Calculated properties

When Pt<sub>2</sub>ScSrZn [I-4m2, tetragonal] is calculated with r2SCAN, the energy above hull is 33 meV/atom, the cohesive energy is 4.69 eV/atom, the states at Fermi level is 0.43 per eV per atom, the unenhanced Sommerfeld coefficient is 5.05 mJ/(mol K²), the density is 9.22 g/cm³ and the formation energy with spin-orbit coupling is -0.936 eV/atom.
When VMn2Ni9 [P4/mmm] is calculated with r2SCAN, the energy above hull is 9 meV/atom, the cohesive energy is 4.62 eV/atom, the states at Fermi level is 0.53 per eV per atom, the unenhanced Sommerfeld coefficient is 15.1 mJ/(mol K²) and the density is 8.59 g/cm³.